First-principles data

Within DFT (PBEsol), ordered Cs$_{0.6}$Rb$_{0.4}$I (C2/m) is found to have an E$_{f}$ of -1.68 eV atom⁻¹.